Calculated properties

Calculations on K<sub>2</sub>Cu(C<sub>2</sub>O<sub>4</sub>)<sub>2</sub>·4H<sub>2</sub>O (space group P2<sub>1</sub>/c) with r2SCAN+U+rVV10 yield a formation enthalpy of -1.3 eV/atom.
Calculations on CaAu<sub>4</sub>Al<sub>2</sub> (space group I4/mmm) with DFT-r2SCAN yield a formation enthalpy of -0.6 eV/atom.
With r2SCAN+U, we obtain for rhombohedral perovskite LaCuO<sub>3</sub> a formation enthalpy of -2.3 eV/atom.
With DFT-r2SCAN, we obtain for Sc<sub>4</sub>NiPd<sub>2</sub> (space group R-3m) a formation enthalpy of -0.6 eV/atom.
With r2SCAN+rVV10, we obtain for NiTeSe (space group Cm) a formation enthalpy of -0.3 eV/atom.
Calculations on K<sub>2</sub>TlVTe<sub>4</sub> (space group I-42m) with r2SCAN+rVV10 yield a formation enthalpy of -0.7 eV/atom.
With r2SCAN+D3(BJ), we obtain for GaSCl (space group P3m1) a formation enthalpy of -1.1 eV/atom.
Calculations on Na2GeSSe2 (space group Cmc21) with DFT-r2SCAN yield a formation enthalpy of -0.9 eV/atom.
With DFT-r2SCAN, we obtain for Sr<sub>2</sub>PtRhO<sub>6</sub> (space group C2/m) a formation enthalpy of -1.7 eV/atom.
Calculations on Ge<sub>2</sub>Se<sub>3</sub>S (space group I2<sub>1</sub>2<sub>1</sub>2<sub>1</sub>) with r2SCAN+rVV10 yield a formation enthalpy of -0.3 eV/atom.
Calculations on Dy<sub>3</sub>NSe<sub>3</sub> (space group Pnma) with DFT-r2SCAN yield a formation enthalpy of -2.1 eV/atom.
With DFT-PBEsol, we obtain for LaBiCu<sub>2</sub>O<sub>2</sub>Te<sub>2</sub> (space group P4mm) a formation enthalpy of -1.2 eV/atom.
Calculations on Li2Ni12P7 (space group P-6) with DFT-r2SCAN yield a formation enthalpy of -0.6 eV/atom.
Calculations on Ca2Pd2Pt2P3 (space group I-4m2) with DFT-r2SCAN yield a formation enthalpy of -1.1 eV/atom.
Calculations on Nb<sub>4</sub>ReN<sub>2</sub> (space group I4/mmm) with DFT-r2SCAN yield a formation enthalpy of -0.9 eV/atom.
With DFT-r2SCAN, we obtain for BaCa<sub>2</sub>Ag<sub>6</sub> (space group P6/mmm) a formation enthalpy of -0.2 eV/atom.
With r2SCAN+U+rVV10, we obtain for CrRhBr<sub>6</sub> (space group C2) a formation enthalpy of -0.8 eV/atom.
With DFT-r2SCAN, we obtain for MgNiPt<sub>2</sub> (space group P4/mmm) a formation enthalpy of -0.5 eV/atom.
Calculations on VMo<sub>3</sub>B<sub>4</sub> (space group Amm2) with DFT-r2SCAN yield a formation enthalpy of -0.6 eV/atom.
With r2SCANh, we obtain for D022 TaAl<sub>3</sub> a formation enthalpy of -0.4 eV/atom. When it is measured, the formation enthalpy is -95.3 kJ/mol (298 K, Knudsen effusion mass spectrometry).
With DFT-r2SCAN, we obtain for Mg<sub>2</sub>CuGe (space group P2<sub>1</sub>/m) a formation enthalpy of -0.1 eV/atom.
With DFT-r2SCAN, we obtain for Sc8Ni2Al (space group C2/m) a formation enthalpy of -0.2 eV/atom.
Calculations on Sc<sub>4</sub>TiNi<sub>5</sub> (space group P4/mmm) with DFT-r2SCAN yield a formation enthalpy of -0.4 eV/atom.
With vdW-DF-cx, we obtain for TiOBr (space group Pmmn) a formation enthalpy of -2.2 eV/atom.
Calculations on CsCuTc2O8 (space group P-3) with DFT-r2SCAN yield a formation enthalpy of -1.6 eV/atom.
With PET-OMat-S (machine-learned potential), we obtain for CaCoRh<sub>4</sub>P<sub>2</sub> (space group Immm) a formation enthalpy of -0.7 eV/atom.
With SevenNet-l3i5 (machine-learned potential), we obtain for Ta2WNbP4 (space group #187) a formation enthalpy of -0.9 eV/atom.
With r2SCAN+rVV10, we obtain for LiSc<sub>2</sub>I<sub>6</sub> (space group P-1) a formation enthalpy of -1.4 eV/atom.
With DFT-r2SCAN, we obtain for La<sub>5</sub>RhAg<sub>4</sub> (space group P4/mmm) a formation enthalpy of -0.3 eV/atom.
With PBE0, we obtain for chalcopyrite ZnSnP<sub>2</sub> (space group I-42d) a formation enthalpy of -0.3 eV/atom. In experiments on ZnSnP2 (I-42d), the formation enthalpy is -86.6 kJ/mol.
With RPBE, we obtain for FeGe(OH)<sub>6</sub> (space group P1) a formation enthalpy of -1.0 eV/atom.
Calculations on LiInGeS<sub>4</sub> (space group I-4) with WC yield a formation enthalpy of -0.7 eV/atom.